Simulation summary

Ba3MgSn2 (space group Ibam)
functional: r²SCAN
calculated E_g: 0.40 eV